Simulation summary

crystal	space group	case	method	remark	result
cesium iron oxide CsFeO₂	P2₁, monoclinic	-	r²SCAN	-	bulk modulus B0 41 GPa
C4H5N2O3P	P21/c	at 2 GPa	AK13	doubtful	harmonic average of the effective mass of holes over crystal directions 4.699 m_0
strontium calcium tin oxide SrCaSn₂O₆	Pmc2₁, orthorhombic	at a temperature of 600 K	r²SCAN	-	median mean free path of heat carriers 16 nm; median group velocity of heat-carrying phonons 3.4 km/s; median phonon lifetime (heat-carrying modes) 4.4 ps
ordered In₀.₅Al₀.₅N(101) surface	I-42d, tetragonal	terminated by a half-occupied layer of N, with In beneath, from the bulk band edges	HSE	-	valence band maximum below the vacuum level 5.14 eV
cobalt tin iodide CoSn₂I₆	C2/m, monoclinic	-	HSE	-	calculated band gap 1.64 eV
Pt₅Al intermetallic	Cmmm, orthorhombic	-	GGA-PBEsol	without LO-TO splitting	highest optical phonon frequency at Γ 253 cm⁻¹
KNaLaAg(BO₃)₂	P2₁/c, monoclinic	-	r²SCAN	-	mass density 4.32 g cm⁻³; energy above the lowest-energy combination of other phases 32 meV atom⁻¹; cohesive energy of the solid 5.61 eV atom⁻¹
palladium platinum silicide PdPt₃Si₄	Pm, monoclinic	-	r²SCAN	-	bulk modulus B0 180 GPa
fergusonite YNbO4	C2/c	Nb vacancy	HSE	-	(+3/+2) defect level above the top of the valence band 0.02 eV; (+3/+2) defect level below the bottom of the conduction band 5.22 eV; (+2/0) defect level above the top of the valence band 1.42 eV; (+2/0) defect level below the bottom of the conduction band 3.82 eV; acceptor ionization energy (0/-1) 2.15 eV; (0/-1) defect level below the bottom of the conduction band 3.09 eV
LaY₃Cu₂ intermetallic	P4/mmm, tetragonal	-	r²SCAN	-	number of electrons in occupied 5d states per La atom 2.5; occupied La 5d band center relative to the Fermi level -0.89 eV; number of electrons in occupied 4f states per La atom 0.1; occupied La 4f band center relative to the Fermi level -0.49 eV; number of electrons in occupied 4d states per Y atom 2.1; occupied Y 4d band center relative to the Fermi level -1.65 eV
LaYO₃(100) with a Ba₂ZnN₂(001) overlayer	-	-	r2SCAN+rVV10	-	work of separation 0.77 J/m2; closest atomic contact across the interface 2.44 Å; interface dipole -0.89 eV
BaSiTeO₆	P312, trigonal	at a temperature of 300 K	r²SCAN	-	size of cubic forces relative to harmonic forces in per cent for classical thermal motion 12; four-phonon percentage of the total scattering rate of heat-carrying phonons 5; percentage of lattice thermal conductivity from wave-like tunnelling 2
P63/mmc BN(0001) on P-3m1 SrMg2Sb2(0001)	-	-	r2SCAN+rVV10 with HSE06 band edges	-	valence-band offset (film minus the substrate) -3.72 eV; conduction-band offset (film minus the substrate) 0.51 eV
zirconium manganese silicide Zr₂MnSi₂	C2/m, monoclinic	-	r²SCAN	-	average volume of zirconium atoms by Bader partitioning 15.3 Å^3; average volume of manganese atoms by Bader partitioning 13.6 Å^3; average volume of silicon atoms by Bader partitioning 20.0 Å^3
francium silver protactinium sulfide FrAgPaS₃	Cmcm, orthorhombic	-	r2SCAN+rVV10	-	principal component of the electric field gradient at the francium site 18.2 ×10²¹ V/m²; Fr-site field-gradient asymmetry parameter 0.16; principal component of the electric field gradient at the silver site -3.94 ×10²¹ V/m²; Ag-site field-gradient asymmetry parameter 0.50
Ba16Nb5N19	P-1	-	r²SCAN	-	E_above_hull 0.0 meV atom⁻¹; cohesive energy of the solid 5.02 eV atom⁻¹; mass density 5.74 g cm⁻³
HfPtS₃Se	Pm, monoclinic	-	rVV10	-	formation energy per atom -0.96 eV atom⁻¹
holmium trihydride	P-3c1, trigonal	hole transport	r2SCAN + spin-orbit coupling	The undoped crystal's own electrons and holes change the coefficient by 10 μV/K or more up to 10¹⁹ per cm³ at 300 K, up to 10¹⁹ at 600 K and up to 10²⁰ at 900 K, and the second set's often at heavier doping and lower temperature too. Those values hang on the gap, and on giving electrons and holes the same relaxation time. r2SCAN usually makes a gap too narrow. In the DFT code and without spin-orbit coupling, HSE06 gives these bands a gap of 0.18 eV	max. power factor/τ (T = 300 K) 2.3 ×10¹⁰ W/(m K² s); max. power factor/τ (T = 600 K) 5.9 ×10¹⁰ W/(m K² s); max. power factor/τ (T = 900 K) 11 ×10¹⁰ W/(m K² s)
CaZnAsBr	R-3m	-	r2SCAN+rVV10	-	formation energy per atom -1.36 eV atom⁻¹
VNi₂PdPt intermetallic	P2₁/m, monoclinic	-	r²SCAN	-	first-neighbor distance r(V–Pd) 2.47 Å; first-neighbor distance r(V–Ni) 2.49 Å; first-neighbor distance r(V–Pt) 2.54 Å
cesium lutetium sulfide CsLuS₂	R-3m, rhombohedral	at a temperature of 300 K	r2SCAN+rVV10	-	single-grain lattice thermal conductivity κl (a axis, 100 nm grain) 3.6 W m⁻¹ K⁻¹; phonon thermal conductivity in the b direction inside one 100 nm grain 3.6 W m⁻¹ K⁻¹; grain-interior phonon thermal conductivity parallel to c at 100 nm grain size 1.9 W m⁻¹ K⁻¹
tantalum niobium cobalt silicide Ta₃NbCo₄Si₄	P-43m, cubic	-	LDA	-	volume 14.2 A^3/atom
Al2S2Te	I41md	-	r2SCAN+D4	-	formation energy per atom -1.07 eV atom⁻¹
magnesium oxalate	P2₁/c, monoclinic	-	r²SCAN	-	valence-band hole effective mass at an angle of 12° to the reciprocal axis a* 1.8 m_0; hole effective mass along the b axis 2.4 m_0; hole effective mass at 12 degrees from the crystallographic c direction 3.2 m_0